Computed values

crystal & symmetry & case & functional & result \\
\hline
Ga$_2$SbTe$_4$ & P4/nnc & - & DFT-HSE06 & theoretical bandgap 1.29 eV \\
SrPdVO$_5$ & P$\bar{1}$ & absolute temperature 600 K & DFT-r2SCAN & cubic-to-harmonic force ratio in percent at classical thermal displacements 22; % of heat-carrying phonon scattering from 4ph processes 14; percentage contribution of tunneling to thermal conductivity 22 \\